Calculated properties

DFT-r2SCAN gives WBa2O5 (space group I4cm) a calculated density of 6.21 g cm⁻³ and a crystal binding energy relative to isolated atoms of 6.14 eV per atom.

r2SCAN+rVV10 gives BiSbSe3S (space group Cm) a calculated density of 6.20 g cm⁻³, an energy above the lowest-energy combination of other phases of 9 meV per atom and a crystal binding energy relative to isolated atoms of 3.06 eV per atom.

DFT-r2SCAN gives K3CsH3Br (space group Pmmm) a calculated density of 2.348 g cm⁻³, an average nearest-neighbor distance of 2.997 angstrom, a unit cell dimension a of 4.290 angstrom, a lattice parameter b of 6.312 angstrom, a c lattice constant of 8.701 angstrom and an average bond length from Cs to its 6 closest atoms of 3.142 angstrom.

r2SCAN+rVV10 predicts that amorphous Ge33Sb26Te30S11 (remark: a learned potential made the glass) has a mass density (ρ) of 5.41 g cm⁻³.